DFT results

HSE run on amorphous Al2O3, interstitial Au, mean over sites (remark: this method missed its lab check; a learned potential made the glass; only 3 of 6 sites gave a value) finished: vertical level above valence band (charge +1 to 0) = 5.09 eV, vertical level below conduction band (charge +1 to 0) = 0.37 eV
HSE run on a-O₀.₆₂₅Al₀.₂₅Hf₀.₁₂₅, substitutional In on the Al site (In_Al), mean value for the sites sampled (remark: this method missed its lab check; a learned potential made the glass) finished: vertical level above valence band (charge -1 to 0) = 2.70 eV, vertical level below conduction band (charge -1 to 0) = 3.03 eV, vertical level above valence band (charge -1 to -2) = 5.55 eV, vertical level below conduction band (charge -1 to -2) = 0.18 eV, vertical level above valence band (charge -2 to -1) = 2.29 eV, vertical level below conduction band (charge -2 to -1) = 3.44 eV